Calculated properties

| compound | symmetry | system | theory | result | experiment |
|---|---|---|---|---|---|
| NaAlP2S6 | Fdd2 | at 600 K | r2SCAN meta-GGA | median free path (heat carriers) 13 nm; median speed (heat carriers) 2.5 km/s; median lifetime (heat carriers) 4.2 ps | - |
| cuprous bromide-IV | P4/nmm, #129 | - | r2SCAN and r2SCAN+rVV10 | highest polar longitudinal frequency 186 cm-1 | CuBr (zinc blende, F-43m): zone-centre LO phonon = 169 cm⁻¹ (190 K, Raman) |